bcc In
functional: PBEsol
volume of the conventional unit cell: 51.57 Å³
number of atoms in the cell: 2